rMS-RPBEl gives a neutral Si-on-C antisite in CeCr2CSi2 (P4/mmm) (24-atom cell) a density of states within about 0.4 eV of the Fermi level of 0.976 states/eV per atom.

r2SCAN+rVV10 predicts that C5H9N2O8Yb (C2221) has a site moments (Yb) of 0.94 μB.

r2SCAN+rVV10 gives La5GeBi4 (I4/m) an elastic constant (C16) of 18.7 GPa.

HSE06 + SOC predicts that hole carriers in KBePO4 (Pna21) has a Seebeck coefficient at 600 K (doping 1e+18 per cm³) of 755 μV/K, a Seebeck coefficient at 600 K (doping 1e+19 per cm³) of 557 μV/K, a Seebeck coefficient at 600 K (doping 1e+20 per cm³) of 359 μV/K and a Seebeck coefficient at 600 K (doping 1e+21 per cm³) of 171 μV/K.

r2SCAN+D3(BJ) predicts that BaCdAgGe2 (I-4m2) has a calculated band gap of 0.00 eV.

vdW-DF3-opt2 gives an YCo2Si2(100) slab (I4/mmm) (5.7 Å slab) (remark: doubtful: it includes the strain energy of another functional's geometry) a surface energy of 2.41 J/m².

r2SCAN+U predicts that AgMnAuO4 (Imma) has a field gradient Vzz (Ag) of 12.8 ×10²¹ V/m², a field gradient's asymmetry (Ag) of 0.20, a field gradient Vzz (Mn) of 8.28 ×10²¹ V/m², a quadrupole coupling size (Mn) of 66.0 MHz and a highest NQR line (Mn) of 19.7 MHz.

r2SCAN gives Ca4PdAgAu2 (R-3m) a bulk modulus of 52 GPa.